First-principles data

formula & method & remark & result \\
\hline
amorphous Ta–Si–Zr–Ti–O (20.9 at.% Ta, 3.6 at.% Si, 3.6 at.% Zr, 1.8 at.% Ti and 70.1 at.% O) & r2SCAN with HSE06's shift & a learned potential made the glass & theoretical Tauc gap 4.710 eV; refractive index at 633 nm 2.044 \\
amorphous Ge28As27Te26S19 & r2SCAN with HSE06's shift & a learned potential made the glass; this method failed a lab check: Tauc gap, between like materials & theoretical Tauc gap 0.761 eV \\